compound & space group & theory & result \\
\hline
AlPbAtO$_6$ & P312, No. 149 & DFT (r2SCAN) & cell volume (9 atoms) 127.3 Å³ \\
ordered In$_{0.75}$Al$_{0.25}$Sb & I-42m, No. 121 & DFT (LDA) & conventional cell volume 510.8 Å³; number of atoms in the cell 16 \\
UAs2 & Cmmm & hybrid DFT (HSE06) & volume of the unit cell (Z = 4) 305.3 Å³ \\
ZnCd$_3$S$_2$Te$_2$ & R3m, No. 160 & WC & unit cell volume (hexagonal axes) 672.7 Å³; number of atoms in the cell 24; volume per atom 28.03 Å³ \\
Zn4Si3GeO12 & P-1 & DFT (r2SCAN) & unit cell volume 170.8 Å³; number of formula units Z 1 \\
half-Heusler RhTiSb & - & MS2 & volume of the conventional unit cell 225.0 Å³; number of formula units Z 4; volume per atom 18.75 Å³ \\
InGeTe$_3$ & P-31m, No. 162 & r2SCAN+rVV10 & unit cell volume (Z = 2) 320.7 Å³ \\
Cd$_5$ZnMgO$_7$ & Cm, No. 8 & DFT (r2SCAN) & unit-cell volume 415.8 Å³; number of formula units Z 2 \\
AlInMgO$_4$ & R3m, No. 160 & DFT (PBEsol) & conventional cell volume (hexagonal axes) 234.5 Å³; number of formula units Z 3 \\
MnNiI$_2$ & R3m, No. 160 & r2SCAN+rVV10 & volume of the conventional unit cell (hexagonal axes) 307.1 Å³; number of formula units Z 3; volume per atom 25.59 Å³ \\
ordered Sn$_{0.75}$Ge$_{0.25}$O & Cm, No. 8 & rev-vdW-DF2 & unit cell volume (32 atoms) 552.6 Å³; volume per atom 17.27 Å³ \\
Hf$_4$C$_3$ & C2/m, No. 12 & DFT (r2SCAN) & cell volume V 198.2 Å³; number of atoms in the cell 14 \\
Zn$_4$CdSeTe$_4$ & R3m, No. 160 & PET-OMAD-S+D3(BJ) (machine-learned potential) & unit-cell volume (hexagonal axes) 809.9 Å³; number of formula units Z 3; volume per atom 27.00 Å³ \\
TiTa$_5$CN$_5$ & P3m1, No. 156 & hybrid DFT (HSE06) & unit cell volume 127.4 Å³; number of atoms in the cell 12 \\
V$_2$ZnCdO$_7$ & C2, No. 5 & DFT (LDA) & unit cell volume (Z = 2) 269.6 Å³ \\
AlGaO$_3$ & Pm-3m, No. 221 & DFT (LDA) & conventional cell volume (Z = 1) 46.82 Å³ \\
C12H19Cl3N2O & P1 & r2SCAN+rVV10 & conventional cell volume 706.7 Å³; number of formula units Z 2 \\
AlCoGe & P4/nmm, No. 129 & PET-OMat-S (machine-learned potential) & cell volume (Z = 2) 85.93 Å³ \\
Bi$_3$In$_4$SbS$_{12}$ & Pm, No. 6 & r2SCAN+D3(BJ)-ATM & unit cell volume (20 atoms) 478.8 Å³ \\
Rh$_2$NiYB & P4/mmm, No. 123 & DFT (r2SCAN) & unit cell volume (5 atoms) 69.40 Å³ \\
TiNi5Cu10 & Cmmm & DFT (r2SCAN) & conventional cell volume 364.5 Å³; number of formula units Z 2 \\
ThNi2H2 & P6/mmm & r2SCAN+rVV10 & conventional cell volume 55.85 Å³; number of formula units Z 1 \\
tetragonal BiOBr & - & r2SCAN+D4 & unit-cell volume 126.8 Å³; number of formula units Z 2 \\
NbOsSb & F-43m & PET-OMat-S (machine-learned potential) & unit cell volume (Z = 4) 242.2 Å³ \\
Sn$_2$NiPd & Pmc2$_1$, No. 26 & PET-OMat-S (machine-learned potential) & volume of the conventional unit cell (Z = 2) 147.7 Å³; volume per atom 18.46 Å³ \\
Al$_3$Ir & P6$_3$/mmc, No. 194 & DFT (LDA) & volume of the unit cell 119.4 Å³; number of atoms in the cell 8 \\
Co4AgAl5 & P4/mmm & PET-OMat-S (machine-learned potential) & cell volume (10 atoms) 125.9 Å³ \\
Ag$_2$CaBaAs$_2$ & P-3m1, No. 164 & r2SCAN+rVV10 & cell volume V 146.4 Å³; number of atoms in the cell 6 \\
VTaS$_6$ & Pm, No. 6 & DFT (r2SCAN) & unit-cell volume (8 atoms) 149.0 Å³ \\
ScAgCsCl$_6$ & C2, No. 5 & r2SCAN+rVV10 & unit cell volume 578.3 Å³; number of formula units Z 2 \\
Al$_2$Ti$_6$C & Fm-3m, No. 225 & hybrid DFT (HSE06) & volume of the unit cell 551.6 Å³; number of atoms in the cell 36 \\
PbLa$_2$O & P4/nmm, No. 129 & hybrid DFT (HSE06) & unit-cell volume 214.0 Å³; number of atoms in the cell 8 \\